Simulation summary

AgMg2F5 [Cmcm], at 300 K | r2SCAN | lattice thermal conductivity 3.7 W/(m·K) | isotopically pure κph 3.7 W/(m·K) | lattice thermal conductivity at a grain size of 100 nm 2.8 W/(m·K) | lattice component of thermal diffusivity 1.3 mm²/s | ρc_v 2.83 MJ/(m³ K) | anharmonic phonon line width in % of frequency (heat-capacity-weighted average) 3.9
SiP [P-3m1], neutral phosphorus-site vacancy, 36-atom cell, P-rich | LDA (remark: doubtful: it includes the strain energy of another functional's geometry) | formation energy E_f 2.94 eV
Sr2AgIn3Al4 [P-4m2] | r2SCAN | colour parameter L* 81 | CIELAB a* 1 | CIELAB yellow-blue coordinate b* -2 | CIELAB chroma C* 3
CsMnAs [P4/nmm], antimony replacing manganese, 1 in 8 | PBEsol (remark: doubtful: the cell's symmetry or starting geometry may have kept it from a lower structure) | D(E) averaged from about 0.4 eV below to about 0.4 eV above EF 0.453 states/eV per atom | spin polarization P close to the Fermi level -23.06 % | total spin magnetic moment of the cell 5.36 Bohr magnetons
La2PdAgGe2(11-20) slab [P-6m2], 8.8 Å film | HSE06 | D(E) averaged from about 0.2 eV below to about 0.2 eV above EF 0.636 states/eV per atom
C6H8O4 [P1] | r²SCAN+rVV10 | distance to the convex hull 238 meV/atom | cohesive energy of the solid 4.71 eV per atom | density ρ 1.56 g/cm³
TiTa3C4 [Pm-3m] | r2SCAN | superconducting pairing gap 0.80 meV | relative spread of SC gap values 37 % | London penetration depth λL 35 nm | SC coherence length (ξ) 140 nm | electronic specific heat coefficient γ including electron-phonon enhancement 9.1 mJ/(K² mol of formula units) | Fermi-level density of states g(EF) summed over spin 0.29 per eV per atom
CaAuSi(101) slab [Imm2], terminated by a half-occupied layer of Ca over Ca and 2 Si | r2SCAN | electron work function 2.32 eV
Gd7CoI12 [P1] | HSE06 | theoretical min. direct gap 0.48 eV | theoretical Eg (with SOC) 0.47 eV
TaMoO5 [C2/c] | DFT (HSE06) | HSE06 band gap before the G0W0 quasiparticle correction 1.48 eV
Rh4AuMg3 [I41/amd] | LDA | D(E) averaged from about 0.4 eV below to about 0.4 eV above EF 0.876 states/eV per atom
RhTiRuSe4 [Cm] | HSE06 | theoretical energy gap 0.00 eV
C13H17NO3SSe2 [P-1] | r²SCAN+rVV10 | distance to the convex hull 180 meV/atom | cohesive energy of the solid 4.57 eV per atom | density ρ 1.96 g/cm³
Mg4TeSe2S [P-4m2], fluorine replacing sulfur, in the growth that favours it most | r²SCAN+rVV10 with HSE06 band edges | midgap formation energy 1.06 eV
Sr2PtTiO6 [P2_1/c] | r2SCAN | density ρ 7.06 g/cm³
C7H4OBr2 [P2_1/m] | r²SCAN+rVV10 | density of states effective mass for electrons 4.8 m0 | effective conduction band density of states (300 K) 2.6e+20 cm^-3 | energy offset of the second conduction band from the first 0.00 eV | hole mass 1.3 m0 | effective hole mass for density of states calculations 1.3 m0 | effective density of states for holes at T = 300 K 3.8e+19 cm^-3